rock-salt CaO (Fm3̄m, No. 225) / DFT-PBEsol / unit cell volume 108.4 Å³ / number of atoms in the cell 8 / volume per atom 13.55 Å³
Fe₆Ge₂Si₃Sn (P3m1, No. 156) / DFT-PBEsol / unit cell volume 164.0 Å³ / number of formula units Z 1 / volume per atom 13.67 Å³
AsGa₃Sb₂ (I4̄m2, No. 119) / DFT-r2SCAN / unit cell volume (12 atoms) 320.4 Å³
Na₂O₁₃W₄ (I4̄m2, No. 119) / r²SCAN+rVV10 / unit-cell volume (38 atoms) 514.9 Å³ / volume per atom 13.55 Å³
Ge₂Si₃Sn₃ (Cm, No. 8) / PET-MAD-S 1.6 (machine-learned potential) / volume of the unit cell 419.3 Å³ / number of formula units Z 2
HgS₂SeTeZn₃ (Pmm2, No. 25) / DFT-r2SCAN / volume of the unit cell 190.7 Å³ / number of formula units Z 1
HfPtSe₆Sn (P3m1, No. 156) / PBE+D3(BJ) / unit-cell volume 210.0 Å³ / number of atoms in the cell 9 / volume per atom 23.33 Å³
Sn (Ia3̄, No. 206) / DFT (LDA) / cell volume V (16 atoms) 483.5 Å³ / volume per atom 30.22 Å³
GaAlSe3 (R3c) / DFT (LDA) / unit cell volume (hexagonal axes) 608.2 Å³ / number of formula units Z 6 / volume per atom 20.27 Å³
Ge₂SbScTe₅ (P3m1, No. 156) / rev-vdW-DF2 / volume of the conventional unit cell (9 atoms) 262.5 Å³
C₂Ge₃Si₃Sn₂ (R3m, No. 160) / DFT-r2SCAN / conventional cell volume (hexagonal axes) 576.1 Å³ / number of formula units Z 3
Li3Sb (Pm-3m) / DFT (LDA) / cell volume (Z = 1) 68.78 Å³
FeHO₃P (P1̄, No. 2) / r²SCAN+U / volume of the conventional unit cell 145.8 Å³ / number of atoms in the cell 12
CaCd₃Hg₂ (P6/mmm, No. 191) / DFT-r2SCAN / volume of the conventional unit cell (6 atoms) 146.5 Å³
Ag₂AlTi (Fm3̄m, No. 225) / DFT-PBEsol / conventional cell volume 257.9 Å³ / number of atoms in the cell 16
Cl₈Li₆Zn (Fm3̄m, No. 225) / DFT-PBE / unit-cell volume 1099 Å³ / number of atoms in the cell 60